First-principles data

r2SCAN predicts that BaNb2V2O11 (R-3m) (remark: has imaginary modes) has a clamped-ion dielectric permittivity ε(∞) of 4.43, a refr. index of 2.10, a birefringence δ of 0.148, an optical reflectivity at photon energies below E_g of 0.127, an electronic part of the polarisability (α_el) of 32.1 Å³ per formula unit and a highest polar longitudinal optical phonon frequency of 1026 1/cm.